* CuInO2 (Pna21): PBE volume of the unit cell 285.9 Å³, number of atoms in the cell 16, volume per atom 17.87 Å³
* Cr<sub>6</sub>O (P-31m, No. 162): PBEsol conventional cell volume 74.14 Å³, number of formula units Z 1
* CaCuSb (P6<sub>3</sub>/mmc, No. 194): r2SCAN unit cell volume (6 atoms) 139.9 Å³
* B19 TiPt (Pmma): PET-MAD-S 1.6 (machine-learned potential) cell volume 61.76 Å³, number of atoms in the cell 4
* FeSi (Pm-3m): r2SCAN conventional cell volume 20.28 Å³, number of atoms in the cell 2
* FePtNi<sub>2</sub> (P2/m, No. 10): EAM (force field) cell volume V 46.42 Å³, number of formula units Z 1
* VAu<sub>4</sub>Cd (P2<sub>1</sub>, No. 4): PBE unit cell volume (12 atoms) 220.1 Å³
* Ca3TiO5 (Pnma): r2SCAN cell volume V 485.3 Å³, number of atoms in the cell 36, volume per atom 13.48 Å³
* AgHf<sub>2</sub>BO<sub>6</sub> (P-1, No. 2): r2SCAN volume of the conventional unit cell 927.2 Å³, number of formula units Z 8
* potassium titanium vanadium oxide (KTi2VO6) (C2/m): r2SCAN+rVV10 conventional cell volume 521.6 Å³, number of formula units Z 4
* WC-type NbN (P-6m2): PBE volume of the unit cell (2 atoms) 21.87 Å³, volume per atom 10.93 Å³
* HfMoC (P3m1, No. 156): PET-OMat-S (machine-learned potential) cell volume V 42.55 Å³, number of atoms in the cell 3, volume per atom 14.18 Å³